DFT results

## K₂Li₂ThS₄ [C2/m, No. 12], S-site Se (next to 1 Li), 1 of 16 replaced
DD-r2SCANH results
calculated largest E_g near the Fermi energy: 4.439 eV
calculated energy separation between the highest filled and lowest empty states: 4.439 eV

## PNO [P3₂, No. 145], N-site C, x_C = 16.7%
PBEsol results
calculated largest E_g near the Fermi energy: 3.409 eV
calculated energy separation between the highest filled and lowest empty states: 0.324 eV

## GeAs₂Te₄ [R3̄m, No. 166], Te-site Br (6-fold site), 1 of 16 replaced
vdW-DF2 results
calculated largest E_g near the Fermi energy: 0.369 eV
calculated energy separation between the highest filled and lowest empty states: 0.000 eV

## ZnIn₂SSe₃ [P1, No. 1], neutral missing S atom, 35-atom host supercell
SOGGA results
calculated largest E_g near the Fermi energy: 1.320 eV
calculated energy separation between the highest filled and lowest empty states: 1.320 eV

## Hg₇BiO₈ [Cm, No. 8], widely separated impurity pair
HSE06+D3(BJ) results
calculated largest E_g near the Fermi energy: 1.895 eV
calculated energy separation between the highest filled and lowest empty states: 1.895 eV

## ordered Sc₀.₂₅Al₀.₇₅N [Amm2, No. 38], neutral missing Al atom (site 1 of 2), 64-atom host supercell
HSE06 results
calculated largest E_g near the Fermi energy: 1.567 eV
calculated energy separation between the highest filled and lowest empty states: 1.501 eV
total spin moment per cell: 3 μ_B
largest local magnetic moment (spin contribution): 0.662 μ_B

## RaBiO₂I [C2/c, No. 15], O-site N, 1 of 12 replaced
CAM-B3LYP results
remark: doubtful: the cell isn't fully relaxed
calculated largest E_g near the Fermi energy: 4.974 eV
calculated energy separation between the highest filled and lowest empty states: 4.974 eV
total spin moment per cell: 1 μ_B
largest local magnetic moment (spin contribution): 0.787 μ_B

## SrAlNbO₅ [C2/c, No. 15], Nb-site Ti, 1 of 4 replaced
PBEsol+U results
calculated largest E_g near the Fermi energy: 3.081 eV
calculated energy separation between the highest filled and lowest empty states: 0.000 eV